First-principles data

Formula, Space group, Theory, Shear modulus G [GPa], Elastic modulus [GPa], Poisson's coefficient ν, Density [g/cm³], Bulk modulus of elasticity [GPa], Universal elastic anisotropy index
orthorhombic barium calcium silicide (BaCaSi₂), Amm2, r2SCAN, 26.5, 64.8, 0.22, 3.42, 36.8, 1.0